DFT results

KPrTe4 (P4/nbm) by r2SCAN+rVV10 -> normalized first moment of the occupied Te 5p projected density of states about the VBM -2.83 eV
YCoGe (Pnma) by r²SCAN -> magnetic moment per atom 0.00 μB/atom
C6H9GaF3NO (P2_1/c) by DFT-LDA -> hole effective mass (harmonic mean over directions) 3.837 m_0
Y2RuPt(001) surface (P4/mmm), top layer half a plane of Pt, then Y by r²SCAN -> surface energy σ 1.45 J/m^2
Nb2Sn (Fmmm) by TM -> average DOS within approximately ±0.4 eV of the Fermi level 0.545 states/eV per atom
B4N2PAs (P3m1) by MS-PBEl -> enthalpy of formation -0.02 eV/atom
NaSc2BiO6 (R3) by LAK (remark: doubtful) -> hole effective mass (harmonic mean over directions) 4.764 m_0
Y3Zr2N4 (C2/m) by r²SCAN -> D_calc 6.09 g/cm^3, signed distance to the hull of all other phases (positive above) 42 meV atom⁻¹, atomisation energy per atom 6.50 eV/atom, N(E_F) 0.29 per eV per atom